Computed values

According to r2SCAN, Sc2TeO6 (P321) has a molar heat capacity at constant volume at 50 K of 15.3 J/(mol K), a molar heat capacity at constant volume at 100 K of 54.9 J/(mol K), a molar heat capacity at constant volume at 200 K of 124.2 J/(mol K), a molar heat capacity at constant volume at 298 K of 163.8 J/(mol K), a molar heat capacity at constant volume at 600 K of 205.2 J/(mol K) and a molar heat capacity at constant volume at 1000 K of 216.9 J/(mol K).

According to r2SCAN+rVV10, CrAlS3 (Cmc21) has a molar heat capacity at constant volume at 50 K of 15.0 J/(mol K), a molar heat capacity at constant volume at 100 K of 48.0 J/(mol K), a molar heat capacity at constant volume at 200 K of 89.5 J/(mol K), a molar heat capacity at constant volume at 298 K of 106.0 J/(mol K), a molar heat capacity at constant volume at 600 K of 119.5 J/(mol K) and a molar heat capacity at constant volume at 1000 K of 123.0 J/(mol K).

At the r2SCAN level, BeNa2F4 (P21/c) shows a molar heat capacity at constant volume at 50 K of 26.6 J/(mol K), a molar heat capacity at constant volume at 100 K of 70.7 J/(mol K), a molar heat capacity at constant volume at 200 K of 116.9 J/(mol K), a molar heat capacity at constant volume at 298 K of 138.6 J/(mol K), a molar heat capacity at constant volume at 600 K of 162.4 J/(mol K) and a molar heat capacity at constant volume at 1000 K of 170.1 J/(mol K).

Experimentally, CsCl (Pm-3m) has a heat capacity of 52.5 J/(mol K) (CsCl type, 293 K). According to r2SCAN+rVV10, B2 CsCl has a molar heat capacity at constant volume at 50 K of 30.0 J/(mol K), a molar heat capacity at constant volume at 100 K of 43.0 J/(mol K), a molar heat capacity at constant volume at 200 K of 48.0 J/(mol K), a molar heat capacity at constant volume at 298 K of 49.0 J/(mol K), a molar heat capacity at constant volume at 600 K of 49.6 J/(mol K) and a molar heat capacity at constant volume at 1000 K of 49.8 J/(mol K).

According to r2SCAN, orthorhombic Ta2ZnO6 has a molar heat capacity at constant volume at 50 K of 28.8 J/(mol K), a molar heat capacity at constant volume at 100 K of 72.0 J/(mol K), a molar heat capacity at constant volume at 200 K of 135.9 J/(mol K), a molar heat capacity at constant volume at 298 K of 170.1 J/(mol K), a molar heat capacity at constant volume at 600 K of 207.0 J/(mol K) and a molar heat capacity at constant volume at 1000 K of 217.8 J/(mol K).

According to r2SCAN+rVV10, Bi2AgO3F (P21/m) has a molar heat capacity at constant volume at 50 K of 51.8 J/(mol K), a molar heat capacity at constant volume at 100 K of 92.4 J/(mol K), a molar heat capacity at constant volume at 200 K of 135.1 J/(mol K), a molar heat capacity at constant volume at 298 K of 153.3 J/(mol K), a molar heat capacity at constant volume at 600 K of 168.7 J/(mol K) and a molar heat capacity at constant volume at 1000 K of 172.2 J/(mol K).

According to r2SCAN+rVV10, Pr3Au3Bi4 (I-43d) has a molar heat capacity at constant volume at 50 K of 150 J/(mol K), a molar heat capacity at constant volume at 100 K of 216 J/(mol K), a molar heat capacity at constant volume at 200 K of 240 J/(mol K), a molar heat capacity at constant volume at 298 K of 245 J/(mol K), a molar heat capacity at constant volume at 600 K of 248 J/(mol K) and a molar heat capacity at constant volume at 1000 K of 249 J/(mol K).

According to r2SCAN+U, CrGaO3 (C2/c) has a molar heat capacity at constant volume at 50 K of 7.5 J/(mol K), a molar heat capacity at constant volume at 100 K of 28.5 J/(mol K), a molar heat capacity at constant volume at 200 K of 66.0 J/(mol K), a molar heat capacity at constant volume at 298 K of 88.5 J/(mol K), a molar heat capacity at constant volume at 600 K of 113.5 J/(mol K) and a molar heat capacity at constant volume at 1000 K of 120.5 J/(mol K).